DFT results

We ran r²SCAN on beta-copper pyrophosphate(11-1) (terminated by O over O, from the bulk band edges) and found that its surface electron affinity is 6.56 eV.
When thortveitite-type nickel pyroarsenate(111) (terminated by O over O and Ni, from the bulk band edges) is calculated with r2SCAN+U, the surface electron affinity is 4.43 eV.
We ran HSE06 on the (110) surface of TiMnIrGe (F-43m) (ending in TiMnIrGe over TiMnIrGe, from the bulk band edges) and found that its surface electron affinity is 2.99 eV.
We ran r²SCAN on SrGa2Si2O8(102) (No. 14) (terminated by GaO2 over Ga, from the bulk band edges) and found that its surface electron affinity is 2.88 eV.
When Pr2TiO5(110) (No. 62) (terminated by a half-occupied layer of O over Pr, Pr, Ti, 3 O, 3 O, Ti, Pr, Pr, 4 O and Pr, from the bulk band edges) is calculated with HSE06 (remark: 4f levels left out), the surface electron affinity is 1.37 eV.
When Ti3TaO8(001) (No. 3) (terminated by 2 O over Ta, from the bulk band edges) is calculated with HSE06, the surface electron affinity is 3.16 eV.
When the (01-12) surface of ternary skutterudite Rh2Ge3Se3 (R-3) (ending in 2 Ge over 2 Se, from the bulk band edges) is calculated with r²SCAN, the surface electron affinity is 4.08 eV.
When Rb2Ga2O(BO3)2(010) (No. 14) (terminated by O over 2 O, from the bulk band edges) is calculated with HSE06, the surface electron affinity is 1.97 eV.
When the (10-10) surface of La3AuSiS7 (P63) (ending in S over S and La, from the bulk band edges) is calculated with HSE06, the surface electron affinity is 3.50 eV.
When ZrVO4(001) (No. 88) (terminated by 2 O over ZrV, from the bulk band edges) is calculated with HSE06, the surface electron affinity is 4.41 eV.
When Rb3Er(PO4)2(0001) (No. 164) (terminated by a half-occupied layer of Rb over O, from the bulk band edges) is calculated with r²SCAN (remark: 4f levels left out), the surface electron affinity is -0.44 eV.
We ran HSE06 on the (100) surface of Ge3O4 (Pbam) (ending in GeO over O, from the bulk band edges) and found that its surface electron affinity is 3.69 eV.
We ran PBEsol on K3InBr4(100) (No. 139) (film thickness 13.1 Å) and found that its surface electron affinity is 1.80 eV.
When yavapaiite-type BaSn(PO4)2(11-2) (terminated by O over O and 2 O, from the bulk band edges) is calculated with HSE06, the surface electron affinity is 2.88 eV.
When a freestanding sheet of AsP3 (No. 8) (4 layers thick) is calculated with r2SCAN+D3(BJ) (remark: doubtful), the surface electron affinity is 5.14 eV.
We ran PBEsol on a freestanding sheet of aluminum monoselenide (both in-plane lattice constants changed by -1%) and found that its electron affinity is 3.97 eV.
When the (110) surface of ScMoO4F (C2/m) (10.5 Å film) is calculated with r2SCAN+D3(BJ), the surface electron affinity is 4.98 eV.
We ran r²SCAN on Cs2CdAsH(100) (No. 11) (film thickness 21.7 Å) and found that its surface electron affinity is 0.58 eV.
We ran HSE06 on the (001) surface of scheelite-type SrMoO4 (I41/a) (ending in 2 O over SrMo, from the bulk band edges) and found that its surface electron affinity is 3.02 eV.
We ran r²SCAN on La3NiAlS7(10-10) (No. 173) (terminated by a half-occupied layer of Ni over S, from the bulk band edges) and found that its surface electron affinity is 3.93 eV.
We ran HSE06 on half-Heusler TiPtGe(100) (No. 216) (terminated by TiGe over Pt, from the bulk band edges) and found that its surface electron affinity is 3.04 eV.
We ran r²SCAN on the (010) surface of CdHg2Zn2Se5 (Imm2) (4.2 Å film) and found that its surface electron affinity is 3.91 eV.
When the (011) surface of gasparite-(La) (lanthanum arsenate) (terminated by O over O and LaAs, from the bulk band edges) is calculated with r²SCAN, the surface electron affinity is 2.48 eV.
When a freestanding sheet of Li2H6PtO6 (No. 147) (layer number N = 1) is calculated with HSEsol, the surface electron affinity is 0.96 eV.